| crystal | theory | interfacial energy [J/m^2] |
|---|---|---|
| Ca₅Au₂/ZnO(0001) interface | DFT-r2SCAN | -3.81 |
| Ta₂Si/Si(001) interface, with Pt segregation | DFT-r2SCAN | 0.98 |
| YPd₃/Si(001) interface | DFT-r2SCAN | -0.05 |
| AuGa₂/BeTe(001) interface | DFT-r2SCAN | 0.51 |
| VCoSi/In₂AsP(110) interface | DFT-r2SCAN | 1.49 |
| TaGe₂/SiGe(110) interface | DFT-r2SCAN | 1.09 |
| ScGa/O-terminated diamond(001) interface | DFT-r2SCAN | -4.71 |
| TiN on AlGaN2(0001) | DFT-r2SCAN | 1.03 |